Calculated properties

1. CaYLiS₃ [C2/m, #12]: r2SCAN static dielectric constant κ 17.1